DFT results

r2SCAN run on IrLaF7 (space group P21/c, no. 14) finished: root-mean-square displacement of fluorine atoms along a at 298 K = 0.138 Å, square root of the b-axis mean-square displacement of F at 298 K = 0.142 Å, root mean square atomic displacement (F, ∥ c, 298 K) = 0.134 Å
r2SCAN+U run on GaMnBaF7 (space group C2/c, no. 15) finished: root-mean-square displacement of gallium atoms along a at 298 K = 0.090 Å, square root of the b-axis mean-square displacement of Ga at 298 K = 0.084 Å, root mean square atomic displacement (Ga, ∥ c, 298 K) = 0.083 Å, root-mean-square displacement of fluorine atoms along a at 298 K = 0.128 Å, square root of the b-axis mean-square displacement of F at 298 K = 0.120 Å, root mean square atomic displacement (F, ∥ c, 298 K) = 0.122 Å